First-principles data

Calculations on Sr4InGe3 in Pmm2, no. 25 with r²SCAN yield a hull distance of 3 meV atom⁻¹, a cohesive energy (E_coh) of 3.34 eV atom⁻¹, a DOS at E_F of 0.23 per eV per atom, a γ_band of 4.32 mJ/(mol K²) and a calculated density of 4.62 g/cm3.

With r²SCAN, we obtain for La5Mg4Ag4 in I4/m a hull distance of 47 meV atom⁻¹, a cohesive energy (E_coh) of 3.12 eV atom⁻¹, a DOS at E_F of 1.01 per eV per atom, a γ_band of 30.9 mJ/(mol K²) and a calculated density of 5.74 g/cm3.

With PBEsol, we obtain for HfThSi2O8 in I-4m2, no. 119 a one-third of the trace of the high-frequency dielectric tensor of 3.887, a mean coefficient of linear thermal expansion at room temperature of 2.728 ppm/°C, a Grüneisen parameter at room temperature of 0.661, an isobaric heat capacity C_p at room temperature of 209.0 J/(mol K), an entropy at 298.15 K of 204.1 J/(mol K) and a long-wavelength refractive index n_∞ averaged over polarisation directions of 1.972.

With PBEsol+DMFT, we obtain for La2CaNi2 in Cmmm a Sommerfeld coefficient of 12.115 mJ/(mol K²).